Computed values

## TbTh2Al6 (P6/mmm)
r²SCAN results
volume per atom: 23 Å3/atom

## PbCuSeF (P4/nmm)
r2SCAN+rVV10 results
volume per atom: 18 Å3/atom